Calculated properties

PBEsol+DMFT run on Ir1 La2 Ni1 Ru2 (C2/m) finished: Sommerfeld coefficient = 15.996 mJ/(mol K²)
PBEsol+DMFT run on Cr1 P2 (C2/m), (1 0 0) facet, 14.1 Å film finished: Sommerfeld coefficient = 3.120 mJ/(mol K²)
r2SCAN meta-GGA run on Au2 Ir1 La6 (P2_1/c) finished: convex hull distance ΔE_hull = 41 meV per atom, cohesive energy per atom = 4.80 eV/atom, DOS(EF) = 1.01 per eV per atom, unrenormalised electronic heat capacity coefficient = 21.33 mJ/(mol K²), ρ = 8.01 g cm⁻³, E_form (SOC) = -0.629 eV/atom
r2SCAN meta-GGA run on Au1 P2 Sc6 Se3 (C2/m) finished: convex hull distance ΔE_hull = 61 meV per atom, cohesive energy per atom = 5.13 eV/atom, DOS(EF) = 0.51 per eV per atom, unrenormalised electronic heat capacity coefficient = 14.3 mJ/(mol K²), ρ = 5.27 g cm⁻³, E_form (SOC) = -1.641 eV/atom
r2SCAN meta-GGA run on Au1 Ge4 Ir3 Y2 (P-4m2) finished: convex hull distance ΔE_hull = 77 meV per atom, cohesive energy per atom = 5.56 eV/atom, DOS(EF) = 0.45 per eV per atom, unrenormalised electronic heat capacity coefficient = 10.7 mJ/(mol K²), ρ = 11.31 g cm⁻³, E_form (SOC) = -0.707 eV/atom
r2SCAN meta-GGA run on C40 TaSi2 finished: specific heat capacity at 300 K = 0.280 J/(g K), electronic heat capacity = 0.6 J/(mol K)
r2SCAN meta-GGA run on B4 Ba2 Pd5 (C2/m) finished: convex hull distance ΔE_hull = 90 meV per atom, cohesive energy per atom = 4.93 eV/atom, DOS(EF) = 0.30 per eV per atom, unrenormalised electronic heat capacity coefficient = 7.8 mJ/(mol K²), ρ = 7.83 g cm⁻³
r2SCAN meta-GGA run on Ba1 Ga1 Ge2 Mg1 (I-4m2) finished: convex hull distance ΔE_hull = 50 meV per atom, cohesive energy per atom = 3.34 eV/atom, DOS(EF) = 0.40 per eV per atom, unrenormalised electronic heat capacity coefficient = 4.65 mJ/(mol K²), ρ = 5.23 g cm⁻³
r2SCAN meta-GGA run on Ga9 Rh3 Zr2 (Cmcm) finished: convex hull distance ΔE_hull = 0.0 meV per atom, cohesive energy per atom = 4.47 eV/atom, DOS(EF) = 0.18 per eV per atom, unrenormalised electronic heat capacity coefficient = 5.9 mJ/(mol K²), ρ = 8.47 g cm⁻³
r2SCAN meta-GGA run on ordered Ta3W1.5Mo0.5 (P2_1/m) finished: convex hull distance ΔE_hull = 21 meV per atom, cohesive energy per atom = 7.82 eV/atom, DOS(EF) = 0.88 per eV per atom, unrenormalised electronic heat capacity coefficient = 10.40 mJ/(mol K²), ρ = 16.93 g cm⁻³, E_form (SOC) = -0.093 eV/atom
r2SCAN meta-GGA run on Al1 B2 Ga1 O6 (R-3) finished: constant-volume heat capacity (Cv, 50 K) = 6 J/(mol K), constant-volume heat capacity (Cv, 100 K) = 34 J/(mol K), constant-volume heat capacity (Cv, 200 K) = 100 J/(mol K), constant-volume heat capacity (Cv, 298 K) = 144 J/(mol K), constant-volume heat capacity (Cv, 600 K) = 207 J/(mol K), constant-volume heat capacity (Cv, 1000 K) = 231 J/(mol K)
PBEsol+DMFT run on LaNb2O6 (C2/m) finished: Sommerfeld coefficient = 1.998 mJ/(mol K²)
r2SCAN+rVV10 run on Ba1 Ga2 Te4 (Cccm) finished: vibrational entropy at 50 K = 61.6 J/(mol K), vibrational entropy at 100 K = 140.7 J/(mol K), vibrational entropy at 200 K = 245.7 J/(mol K), vibrational entropy at 298 K = 312.2 J/(mol K), vibrational entropy at 600 K = 432.6 J/(mol K), vibrational entropy at 1000 K = 520.8 J/(mol K)
r2SCAN meta-GGA run on zircon-type ScVO4 (I4_1/amd) finished: constant-volume heat capacity (Cv, 50 K) = 13.2 J/(mol K), constant-volume heat capacity (Cv, 100 K) = 45.6 J/(mol K), constant-volume heat capacity (Cv, 200 K) = 88.2 J/(mol K), constant-volume heat capacity (Cv, 298 K) = 109.2 J/(mol K), constant-volume heat capacity (Cv, 600 K) = 135.6 J/(mol K), constant-volume heat capacity (Cv, 1000 K) = 144.0 J/(mol K)
r2SCAN meta-GGA run on Au1 Pd4 V1 (Pmmm) finished: convex hull distance ΔE_hull = 15 meV per atom, cohesive energy per atom = 4.29 eV/atom, DOS(EF) = 0.59 per eV per atom, unrenormalised electronic heat capacity coefficient = 8.40 mJ/(mol K²), ρ = 12.36 g cm⁻³, E_form (SOC) = -0.216 eV/atom
r2SCAN meta-GGA run on glassy Ni58Zr35Si7 (at.%) (remark: a learned potential made the glass) finished: S_vib(300 K) = 3.97 k_B per atom, energy of zero-point motion = 32.3 meV per atom